| Formula | Space group | Theory | Remark | Result |
|---|---|---|---|---|
| RhCo3Zn4 | P4/mmm | HSE06 | doubtful: the cell isn't fully relaxed | elastic stiffness constant C44 63.13 GPa; maximum local spin moment 1.910 μ_B |
| Zr-Pd compound ZrPd₈ | I4/mmm | EAM (force field) | - | elastic stiffness constant C44 53.50 GPa; Poisson's ratio from the Hill-averaged bulk and shear moduli 0.395; speed of sound (longitudinal, polycrystalline) 4.236 km/s; polycrystalline shear wave velocity 1.767 km/s; Debye characteristic temperature from elastic data 237.5 K |